Within hybrid DFT (HSE06), Ca4N2ClI in R-3m (-2.4% biaxial strain in the (11-20) plane) is found to have a volume of 20.2 Å³ per atom.